Simulation summary

At the r2SCAN+rVV10 level, Cs6BrCl5 (space group C2/m) shows an atomic volume of 42 Å³ per atom.
At the r²SCAN level, a neutral Ge monovacancy (next to 3 Pd) in La2PdCuGe2 (space group P-6m2) (supercell of 24 atoms) (remark: doubtful: the cell's symmetry or starting geometry may have kept it from a lower structure) shows an average outward relaxation of the first-neighbor shell around the defect of -0.788 angstrom and a displacement d_max of the most displaced host atom of 0.788 angstrom.
According to r²SCAN, Ta7Co6 mu phase has a 5d-projected local density of states at the Fermi level per eV per tantalum atom of 0.80 and a 3d-projected local density of states at the Fermi level per eV per cobalt atom of 0.89.
At the r²SCAN level, four-layer hexagonal BaRuO3 shows a percent change in lattice parameter a per 1% change in volume of 0.30 and a Δc/c0 in percent at a ΔV/V0 of 1% of 0.40.
At the r²SCAN level, MnCu6Au5 (space group Immm) shows a total magnetic moment per atom of 0.3 Bohr magnetons per atom.
According to SCAN+rVV10, Hf4ZrS9Te (space group P3m1) (remark: doubtful: it includes the strain energy of another functional's geometry) has a heat of formation of -1.7 eV per atom.
According to r²SCAN, Ti3NbFe (space group C2/m) has an ωp of 1.87 eV, an rms Fermi velocity ⟨v_F²⟩^(1/2) of 1.65 ×10⁵ m/s, a product of resistivity and mean free path of 25.3 ×10⁻¹⁶ Ω m², a smallest intraband plasma frequency of 1.50 eV, an ωp,max of 2.06 eV and a resistivity scaling figure of merit ρλ for the best axis of 20.5 ×10⁻¹⁶ Ω m².
At the r2SCAN shifted to the HSE06 gap level, rocksalt-derived Mg2NbN3 (space group C2/m) shows a theoretical absorption onset relative to the band gap of 1.00 eV, a threshold energy for direct absorption of 10 per micrometer of 3.12 eV, a direct optical absorption coefficient α at λ = 589 nm of 0.00 per μm and an ideal solar conversion efficiency of a 0.5 micron thick PV cell without phonon-assisted absorption of 5.5 %.
At the EAM (force field) level, Fe6PtNi2 (space group P-3m1) (remark: without LO-TO splitting) shows an ω_max(Γ) of 279 cm^-1.
According to r2SCAN+rVV10, HgPtS2 (space group P21/c) has a total magnetic moment per atom of 0.0 Bohr magnetons per atom.
According to r²SCAN, Hf3Pt2Al4 (space group C2/m) has a real relative permittivity (n² − k²) at 633 nm of 3.3 and an ε″(633 nm) of 19.
According to r2SCAN+rVV10, Sn-119 Moessbauer spectrometry of Sr3SnBr8 (space group C222) has an isomeric shift of Sn referred to CaSnO3 or SnO2 of 4.25 mm/s, a QS(Sn) of -0.09 mm/s, a tin electric field gradient (Vzz) of 1.06 ×10²¹ V/m² and an electric field gradient asymmetry η at the tin nucleus of 0.23.